Computed values

With r²SCAN+DMFT at 600 K with a fixed double counting, paramagnetic, we obtain for intermetallic TiVTc2 (#225) (double counting: fixed, bands: r2scan, kelvin: 600) a paramagnet's gap by DMFT of 0.0 eV, a mass enhancement by DMFT of 1.11, an electronic heat capacity coefficient γ by DMFT, per formula unit of 8.4 mJ/(mol K²), a lasting local moment by DMFT of 0.09 μB and an instantaneous local moment by DMFT of 1.767 μB.
Calculations on NiGaS2 (nickel gallium sulfide) (#164) (double counting: fixed, bands: pbesol, kelvin: 600) with PBEsol+DMFT at 600 K with a fixed double counting, paramagnetic yield a paramagnet's gap by DMFT of 0.0 eV, a mass enhancement by DMFT of 1.85, an electronic heat capacity coefficient γ by DMFT, per formula unit of 9.2 mJ/(mol K²), a paramagnet's largest lasting local moment along one axis by DMFT of 0.25 μB and a largest instantaneous local moment along one axis by DMFT of 1.02 μB.
Calculations on Mo3NiB3 (Cmcm) with r²SCAN+DMFT at 600 K with a fixed double counting, paramagnetic yield a paramagnet's gap by DMFT of 0.0 eV, a mass enhancement by DMFT of 1.12, an electronic heat capacity coefficient γ by DMFT, per formula unit of 6.2 mJ/(mol K²), an instantaneous local moment by DMFT of 1.718 μB and a lasting local moment by DMFT of 0.05 μB.
With r²SCAN+DMFT at 600 K with a fixed double counting, paramagnetic, we obtain for SnAlMn4MoNb (#123) (double counting: fixed, bands: r2scan, kelvin: 600) a paramagnet's gap by DMFT of 0.0 eV, a paramagnet's largest lasting local moment along one axis by DMFT of 0.83 μB and a largest instantaneous local moment along one axis by DMFT of 2.14 μB.
With PBEsol+DMFT at 600 K, paramagnetic, we obtain for MnTaN (P4/nmm) (double counting: following, bands: pbesol, kelvin: 600) a paramagnet's gap by DMFT of 0.0 eV, a mass enhancement by DMFT of 2.70, an electronic heat capacity coefficient γ by DMFT, per formula unit of 35.3 mJ/(mol K²), a paramagnet's largest lasting local moment along one axis by DMFT of 1.23 μB and a largest instantaneous local moment along one axis by DMFT of 2.23 μB.
With r²SCAN+DMFT at 600 K with U = 8.5 eV, J = 0.93 eV and a fixed double counting, paramagnetic, we obtain for CaBe2Ge2-type Pt2BaAs2 (u: 8.5, j: 0.93, double counting: fixed, bands: r2scan, kelvin: 600) a paramagnet's gap by DMFT of 0.0 eV, a mass enhancement by DMFT of 1.08, an electronic heat capacity coefficient γ by DMFT, per formula unit of 6.9 mJ/(mol K²), a paramagnet's largest lasting local moment along one axis by DMFT of 0.05 μB and a largest instantaneous local moment along one axis by DMFT of 0.92 μB.
Calculations on Fe6Al2B (iron aluminum boride) (#225) (double counting: fixed, bands: r2scan, kelvin: 600) with r²SCAN+DMFT at 600 K with a fixed double counting, paramagnetic yield a paramagnet's gap by DMFT of 0.0 eV.
With r²SCAN+DMFT at 600 K, paramagnetic, we obtain for La2NiTcO6 (lanthanum nickel technetium oxide) (#14) (double counting: following, bands: r2scan, kelvin: 600) a paramagnet's gap by DMFT of 1.2 eV, a lasting local moment by DMFT of 2.61 μB and an instantaneous local moment by DMFT of 2.84 μB.
With r²SCAN+DMFT at 600 K with a fixed double counting, paramagnetic, we obtain for Co3Se4 (C2/c) (double counting: fixed, bands: r2scan, kelvin: 600) a paramagnet's gap by DMFT of 0.0 eV, a paramagnet's largest lasting local moment along one axis by DMFT of 0.88 μB and a largest instantaneous local moment along one axis by DMFT of 1.55 μB.
With r²SCAN+DMFT at 600 K with a fixed double counting, paramagnetic, we obtain for Mn3Al2C (manganese aluminum carbide) (#213) (double counting: fixed, bands: r2scan, kelvin: 600) a paramagnet's gap by DMFT of 0.0 eV, a paramagnet's largest lasting local moment along one axis by DMFT of 1.10 μB and a largest instantaneous local moment along one axis by DMFT of 2.17 μB.
Calculations on ZrTiCr2Ge2 (zirconium titanium chromium germanide) (#11) (double counting: fixed, bands: pbesol, kelvin: 600) with PBEsol+DMFT at 600 K with a fixed double counting, paramagnetic yield a paramagnet's gap by DMFT of 0.0 eV, a mass enhancement by DMFT of 2.61, an electronic heat capacity coefficient γ by DMFT, per formula unit of 48.9 mJ/(mol K²), a lasting local moment by DMFT of 1.80 μB and an instantaneous local moment by DMFT of 2.72 μB.
Calculations on intermetallic Ti2VPd (#123) with r²SCAN+DMFT at 600 K with a fixed double counting, paramagnetic yield a paramagnet's gap by DMFT of 0.0 eV, a mass enhancement by DMFT of 1.28 and an instantaneous local moment by DMFT of 1.935 μB.
Calculations on intermetallic Mn5Co3 (#65) with r²SCAN+DMFT at 600 K with a fixed double counting, paramagnetic yield a paramagnet's gap by DMFT of 0.0 eV, a largest instantaneous local moment along one axis by DMFT of 3.32 μB and a paramagnet's largest lasting local moment along one axis by DMFT of 3.01 μB.
With r²SCAN+DMFT at 600 K, paramagnetic, we obtain for ditungsten pentoxide (#15) (double counting: following, kelvin: 600) a paramagnet's gap by DMFT of 0.0 eV and a mass enhancement by DMFT of 1.41.
With r²SCAN+DMFT at 600 K with a fixed double counting, paramagnetic, we obtain for Fe2Rh3Si (iron rhodium silicide) (#12) a paramagnet's gap by DMFT of 0.0 eV, a largest instantaneous local moment along one axis by DMFT of 2.88 μB and a paramagnet's largest lasting local moment along one axis by DMFT of 2.68 μB.
Calculations on Co3Ga2Ge2 (cobalt gallium germanide) (#71) (u: 10.0, j: 1.13, double counting: fixed, bands: pbesol, kelvin: 768) with PBEsol+DMFT at 768 K with U = 10 eV, J = 1.13 eV and a fixed double counting, paramagnetic yield a paramagnet's gap by DMFT of 0.0 eV, a mass enhancement by DMFT of 1.61, an electronic heat capacity coefficient γ by DMFT, per formula unit of 13.5 mJ/(mol K²), a paramagnet's largest lasting local moment along one axis by DMFT of 0.37 μB and a largest instantaneous local moment along one axis by DMFT of 1.429 μB.
Calculations on titanium(II) telluride (#194) (double counting: fixed, bands: r2scan, kelvin: 600) with r²SCAN+DMFT at 600 K with a fixed double counting, paramagnetic yield a paramagnet's gap by DMFT of 0.0 eV, a paramagnet's largest lasting local moment along one axis by DMFT of 0.92 μB and a largest instantaneous local moment along one axis by DMFT of 1.84 μB.
Calculations on Mn3Al10 (P63/mmc) (double counting: fixed, bands: r2scan, kelvin: 600) with r²SCAN+DMFT at 600 K with a fixed double counting, paramagnetic yield a paramagnet's gap by DMFT of 0.0 eV, a lasting local moment by DMFT of 0.87 μB and a largest instantaneous local moment along one axis by DMFT of 2.06 μB.
Calculations on Fe2TiAl (Fm-3m) (j: 1.0, double counting: fixed, bands: pbesol, kelvin: 600) with PBEsol+DMFT at 600 K with J = 1 eV and a fixed double counting, paramagnetic yield a paramagnet's gap by DMFT of 0.0 eV, a mass enhancement by DMFT of 1.64, an electronic heat capacity coefficient γ by DMFT, per formula unit of 22.5 mJ/(mol K²), a paramagnet's largest lasting local moment along one axis by DMFT of 0.56 μB and a largest instantaneous local moment along one axis by DMFT of 1.84 μB.
Calculations on Fe2Co (I4/mmm) (double counting: fixed, kelvin: 600) with r²SCAN+DMFT at 600 K with a fixed double counting, paramagnetic yield a paramagnet's gap by DMFT of 0.0 eV, a paramagnet's largest lasting local moment along one axis by DMFT of 2.06 μB and a largest instantaneous local moment along one axis by DMFT of 2.48 μB.
With PBEsol+DMFT at 600 K with a fixed double counting, paramagnetic, we obtain for Ni2Pd2H (P4/mmm) (double counting: fixed, kelvin: 600) a paramagnet's gap by DMFT of 0.0 eV, a mass enhancement by DMFT of 3.10, an electronic heat capacity coefficient γ by DMFT, per formula unit of 72.0 mJ/(mol K²), a paramagnet's largest lasting local moment along one axis by DMFT of 0.60 μB and a largest instantaneous local moment along one axis by DMFT of 1.07 μB.
With PBEsol+DMFT at 600 K with U = 6.2 eV and a fixed double counting, paramagnetic, we obtain for intermetallic Zr2Nb4Fe7 (#166) (u: 6.2, double counting: fixed, bands: pbesol, kelvin: 600) a paramagnet's gap by DMFT of 0.0 eV, a mass enhancement by DMFT of 2.22, an electronic heat capacity coefficient γ by DMFT, per formula unit of 157.8 mJ/(mol K²), a paramagnet's largest lasting local moment along one axis by DMFT of 1.07 μB and a largest instantaneous local moment along one axis by DMFT of 2.08 μB.
With PBEsol+DMFT at 600 K, paramagnetic, we obtain for Zn11Cr4TiN16 (zinc chromium titanium nitride) (#81) (double counting: following, bands: pbesol, kelvin: 600) a paramagnet's gap by DMFT of 0.0 eV, a mass enhancement by DMFT of 1.30, an electronic heat capacity coefficient γ by DMFT, per formula unit of 43.5 mJ/(mol K²), a paramagnet's largest lasting local moment along one axis by DMFT of 0.40 μB and a largest instantaneous local moment along one axis by DMFT of 1.80 μB.
Calculations on Ru4Si3 (ruthenium silicide) (#62) with PBEsol+DMFT at 600 K with a fixed double counting, paramagnetic yield a paramagnet's gap by DMFT of 0.0 eV, a mass enhancement by DMFT of 1.13, an electronic heat capacity coefficient γ by DMFT, per formula unit of 7.9 mJ/(mol K²), an instantaneous local moment by DMFT of 1.48 μB and a lasting local moment by DMFT of 0.11 μB.